Computed values

r2SCAN predicts that Al₅Co₄Si (C2/m) has a cobalt 3d density of states at the Fermi energy per eV per cobalt atom of 0.82, an aluminum 3p density of states at the Fermi energy per eV per aluminum atom of 0.27 and a silicon 3p density of states at the Fermi energy per eV per silicon atom of 0.24.